{"compound": "B4As3P", "space_group": "P-43m", "method": "GFN1-xTB (tight binding)", "unit-cell volume [Å³]": 102.4, "number of formula units Z": 1}
{"compound": "Ag3Ge5P6", "space_group": "I-43m", "method": "HSE", "unit-cell volume [Å³]": 1112, "number of formula units Z": 4}
{"compound": "B2 ScAl", "space_group": "Pm-3m", "method": "PET-MAD (a learned potential that was trained on r²SCAN), at its own relaxed structure and not DFT's", "unit-cell volume (Z = 1) [Å³]": 38.38}
{"compound": "tetragonal Cu2InGaSe4", "space_group": "I-42m", "method": "PET-MAD-S 1.6 (machine-learned potential)", "unit-cell volume [Å³]": 370.5, "number of formula units Z": 2}
{"compound": "hexagonal diamond tin", "method": "vdW-DF-cx", "unit-cell volume [Å³]": 143.3, "number of atoms in the cell": 4}
{"compound": "cubic Zr3Hg", "space_group": "Pm-3n", "method": "LDA", "unit-cell volume [Å³]": 163.1, "number of formula units Z": 2, "volume per atom [Å³]": 20.38}
{"compound": "tetragonal Zn3STe2", "space_group": "I4/mmm", "method": "PET-MAD-S 1.6 (machine-learned potential)", "unit-cell volume [Å³]": 263.1, "number of atoms in the cell": 12}
{"compound": "In", "space_group": "I4/mmm", "method": "PBE+D3", "unit-cell volume [Å³]": 53.10, "number of atoms in the cell": 2}
{"compound": "orthorhombic Ni2CuSn", "space_group": "Ama2", "method": "MACE-MPA-0 (machine-learned potential)", "unit-cell volume (16 atoms) [Å³]": 213.7}
{"compound": "hexagonal Bi2Ge2Te5", "method": "r²SCAN+rVV10", "unit-cell volume (9 atoms) [Å³]": 282.1}
{"compound": "hexagonal TiGaB", "space_group": "P-6m2", "method": "PET-OMat-S (machine-learned potential)", "unit-cell volume (Z = 1) [Å³]": 37.11, "volume per atom [Å³]": 12.37}
{"compound": "monoclinic Ag2InGaF6", "space_group": "C2/m", "method": "r²SCAN", "unit-cell volume [Å³]": 275.3, "number of atoms in the cell": 20}
{"compound": "CaSnI4", "space_group": "Pmm2", "method": "optB86b-vdW", "unit-cell volume (Z = 1) [Å³]": 245.8}
{"compound": "tetragonal CuO (copper(II) oxide)", "space_group": "P4_2/mmc", "method": "r²SCAN", "unit-cell volume [Å³]": 43.04, "number of formula units Z": 2}
{"compound": "MgMnIrPt", "space_group": "F-43m", "method": "GGA-PBEsol", "remark": "not the ground state", "unit-cell volume (Z = 4) [Å³]": 227.6}
{"compound": "monoclinic MgSnPAs", "space_group": "Cc", "method": "GGA-PBEsol", "unit-cell volume [Å³]": 418.3, "number of atoms in the cell": 16, "volume per atom [Å³]": 26.14}
{"compound": "orthorhombic ZrNb2C2", "space_group": "Immm", "method": "MACE-MPA-0 (machine-learned potential)", "unit-cell volume (Z = 2) [Å³]": 142.0}
{"compound": "tetragonal GaAlWO6", "space_group": "P-42_1m", "method": "SevenNet-0 (machine-learned potential)", "unit-cell volume (Z = 2) [Å³]": 187.6}
{"compound": "cubic CdZnSc4O8", "space_group": "F-43m", "method": "MACE-MPA-0+D3(BJ) (machine-learned potential)", "unit-cell volume (56 atoms) [Å³]": 700.5, "volume per atom [Å³]": 12.51}
{"compound": "monoclinic Mg5Pd2Ga5", "space_group": "C2/m", "method": "r²SCAN", "unit-cell volume [Å³]": 432.5, "number of atoms in the cell": 24, "volume per atom [Å³]": 18.02}
{"compound": "tetragonal Pb2ZrSnO6", "space_group": "P4/mmm", "method": "GGA-PBE", "unit-cell volume [Å³]": 143.7, "number of atoms in the cell": 10}
{"compound": "tetragonal LaCrCl2F4", "space_group": "I4/mmm", "method": "r²SCAN+rVV10", "unit-cell volume (16 atoms) [Å³]": 363.8}
{"compound": "cubic HfS2 (hafnium disulphide)", "space_group": "Fd-3m", "method": "PET-MAD-S 1.6+D3(BJ) (machine-learned potential)", "unit-cell volume [Å³]": 1085, "number of formula units Z": 16}
{"compound": "CsY3Cu2Te6", "space_group": "C2/m", "method": "HSE", "unit-cell volume (Z = 2) [Å³]": 798.2}
{"compound": "triclinic Mn13Fe2", "space_group": "P-1", "method": "r²SCAN", "unit-cell volume [Å³]": 211.6, "number of atoms in the cell": 15}
{"compound": "perovskite erbium chromite", "method": "r²SCAN+U", "unit-cell volume (Z = 4) [Å³]": 214.6}
{"compound": "rhombohedral GaAlNP", "space_group": "R3m", "method": "PET-MAD-S 1.6 (machine-learned potential)", "unit-cell volume (hexagonal axes) [Å³]": 185.9, "number of formula units Z": 3, "volume per atom [Å³]": 15.49}
{"compound": "tetragonal NbV2O6", "space_group": "P4_2/mnm", "method": "r²SCAN", "unit-cell volume (Z = 2) [Å³]": 189.8, "volume per atom [Å³]": 10.55}
{"compound": "Cu2S", "space_group": "P-31c", "method": "r²SCAN", "unit-cell volume (Z = 8) [Å³]": 357.1, "volume per atom [Å³]": 14.88}
{"compound": "V6GaSi", "space_group": "Pm-3", "method": "MACE-MPA-0 (machine-learned potential)", "unit-cell volume (8 atoms) [Å³]": 105.0}
{"compound": "Rb4V6O12(TeO6)(TeO3)2", "space_group": "R-3c", "method": "r²SCAN", "unit-cell volume (hexagonal axes) [Å³]": 3654, "number of formula units Z": 6}
{"compound": "2H-TaS2", "space_group": "P63/mmc", "method": "optB86b-vdW", "unit-cell volume (6 atoms) [Å³]": 117.3}